| formula | symmetry | theory | remark | result |
|---|---|---|---|---|
| AgMnF6 | P-1 | r2SCAN+U | - | volume of the unit cell (Z = 1) 101.5 Å³ |
| monoclinic K<sub>2</sub>ClF<sub>6</sub>H | C2/m | HSE06 | - | volume of the unit cell (20 atoms) 350.2 Å³ |
| Pd | - | PET-OMat-S (machine-learned potential) | - | volume of the unit cell 61.31 Å³; number of atoms in the cell 4; volume per atom 15.33 Å³ |
| Ba2C | P4/nmm | SevenNet-l3i5 (machine-learned potential) | - | volume of the unit cell 287.7 Å³; number of formula units Z 2 |
| hexagonal In<sub>3</sub>CuPd<sub>2</sub>Sc<sub>3</sub> | P-62m | r²SCAN | - | volume of the unit cell 170.0 Å³; number of atoms in the cell 9; volume per atom 18.89 Å³ |
| orthorhombic Ru<sub>2</sub>WNbTa<sub>2</sub> | Cmmm | r²SCAN | - | volume of the unit cell 192.8 Å³; number of atoms in the cell 12 |
| La17GdO24ICl5 | P1 | r²SCAN | - | volume of the unit cell 975.8 Å³; number of atoms in the cell 48; volume per atom 20.33 Å³ |
| monoclinic Mg<sub>7</sub>Ac<sub>4</sub>Ge<sub>6</sub> | C2/m | r²SCAN | - | volume of the unit cell 864.6 Å³; number of atoms in the cell 34 |
| Fe6Co5Pt | Pmmm | SevenNet-l3i5 (machine-learned potential) | doubtful: it relaxed to a cell whose proportions differ from the given one's by over 8% | volume of the unit cell 138.5 Å³; number of atoms in the cell 12; volume per atom 11.54 Å³ |
| orthorhombic PtLuGe | Pnma | r²SCAN | - | volume of the unit cell 222.0 Å³; number of formula units Z 4 |
| ScNi2 | Fd-3m | PBE | - | volume of the unit cell (Z = 8) 331.0 Å³ |
| monoclinic Co<sub>5</sub>RuMoW | C2 | PBEsol | - | volume of the unit cell (Z = 6) 557.3 Å³ |
| Ge4SSeTe2 | Pm | r2SCAN+rVV10 | - | volume of the unit cell 199.5 Å³; number of formula units Z 1; volume per atom 24.94 Å³ |
| ZrW7S16 | R3m | HSE06+D3 | - | volume of the unit cell (hexagonal axes, 72 atoms) 1225 Å³ |
| orthorhombic CoHf<sub>3</sub> | Cmcm | r²SCAN | - | volume of the unit cell 306.9 Å³; number of atoms in the cell 16 |
| tetragonal Ru<sub>2</sub>VMg | P4/mmm | PBEsol | - | volume of the unit cell 55.62 Å³; number of formula units Z 1 |
| normal spinel TiMg<sub>2</sub>O<sub>4</sub> | - | r²SCAN | - | volume of the unit cell (56 atoms) 586.7 Å³; volume per atom 10.48 Å³ |
| orthorhombic Pd<sub>2</sub>CoO<sub>4</sub> | Imma | r2SCAN+U | - | volume of the unit cell 328.7 Å³; number of atoms in the cell 28 |
| tetragonal PdPtIr<sub>2</sub> | P4/mmm | r2SCAN+rVV10 | - | volume of the unit cell (Z = 1) 57.83 Å³ |
| Cs2K2ZnBi2 | R-3m | PBEsol | - | volume of the unit cell (hexagonal axes) 1003 Å³; number of formula units Z 3 |
| tetragonal Y<sub>2</sub>O<sub>3</sub> | P4<sub>2</sub>/mcm | SevenNet-l3i5 (machine-learned potential) | - | volume of the unit cell 163.9 Å³; number of atoms in the cell 10 |
| VPO4 | P3121 | r2SCAN+U | - | volume of the unit cell 248.8 Å³; number of formula units Z 3 |
| MoFe3 | Cmcm | r²SCAN | doubtful | volume of the unit cell (Z = 4) 201.9 Å³ |
| monoclinic V<sub>3</sub>Li<sub>2</sub>NaO<sub>6</sub> | Cm | HSE06 | - | volume of the unit cell 206.0 Å³; number of formula units Z 2; volume per atom 8.585 Å³ |
| orthorhombic SrH<sub>2</sub> | - | optB86b-vdW | - | volume of the unit cell 175.1 Å³; number of atoms in the cell 12 |
| monoclinic Co<sub>6</sub>RhIr<sub>3</sub>Ru<sub>4</sub> | Pm | PBEsol | - | volume of the unit cell (Z = 1) 174.9 Å³; volume per atom 12.50 Å³ |
| monoclinic CrNdOSe<sub>2</sub> | C2/m | r²SCAN | - | volume of the unit cell 371.6 Å³; number of formula units Z 4 |
| cubic SnCo<sub>2</sub>Nb | Fm-3m | vdW-DF-cx | - | volume of the unit cell 230.1 Å³; number of atoms in the cell 16 |
| cubic GeS | Fm-3m | rev-vdW-DF2 | - | volume of the unit cell (8 atoms) 158.4 Å³ |
| rhombohedral TlAu<sub>3</sub>Rb<sub>2</sub>Sb<sub>2</sub> | R-3m | r2SCAN+rVV10 | - | volume of the unit cell (hexagonal axes, Z = 3) 735.4 Å³ |
| pyrite-type Bi<sub>2</sub>Pt | - | PBEsol | - | volume of the unit cell (12 atoms) 304.6 Å³ |
| Ir | - | LDA | - | volume of the unit cell (4 atoms) 55.38 Å³ |